Ge4As2Te7(0001)/YOF(0001) stack / r2SCAN+rVV10 / ideal work of separation (W_sep): 0.246 J m-2 / minimum atom–atom distance between film and substrate: 3.06 Å / interface dipole potential step ΔV: 0.136 eV
Cu4ZrTe4 [P-43m, #215] / HSE / calculated smallest direct gap: 2.28 eV
CaNdAl3O7 [Cmm2] / r²SCAN / percentage of the positive CTE contribution offset by negative-Grüneisen modes at 300 K (r2SCAN): 2 % / direction-averaged CLTE at 300 K (full QHA with r2SCAN): 7.8 ppm/K / abs(mean αL(300–1000 K) − 5 × 10⁻⁶/K) by r²SCAN: 3.92 ppm/K
BaCaGeO4 [P21/m, #11] / r²SCAN / average Bader charge of Ba: 1.62 e / average Bader charge of Ca: 1.60 e / average Bader charge of Ge: 2.34 e / average Bader charge of O: -1.39 e
CoNiAl2 [P4/mmm, #123], (111) slab / r²SCAN / work function φ: 4.67 eV
IrSeCl [P3m1] / r2SCAN+rVV10 / calculated Eg^dir (with SOC): 1.42 eV
Ru4Al3Ge [Pmmm] / r²SCAN / incompressibility: 228 GPa
chalcopyrite-type zinc germanium diphosphide / r²SCAN / mean linear expansion coefficient α at 1000 K: 7.5 ppm/K / mean linear expansion coefficient α at 1300 K: 7.6 ppm/K
CaGe2O5 [Pbam, #55] / r²SCAN / clamped-ion permittivity ε∞ computed with the r2SCAN functional: 3.62
AlSiP [P3m1, #156], at T = 300 K / r²SCAN / 50% quantile of the κL-weighted phonon frequency distribution for a 100 nm grain size: 154 cm-1 / 90% quantile of the κL-weighted phonon frequency distribution for a 100 nm grain size: 283 cm-1
Sc5PdAg4 [P4/mmm, #123] / r²SCAN / ε″ (interband, 0.5 eV): 53 / ε″ (interband, 0.75 eV): 18 / ε″ (interband, 1 eV): 8.6 / ε″ (interband, 1.25 eV): 6.3 / ε″ (interband, 1.5 eV): 6.4 / ε″ (interband, 2 eV): 5.8
VRuAgAu [Pmmm] / PET-OMat-S (machine-learned potential) / incompressibility: 159 GPa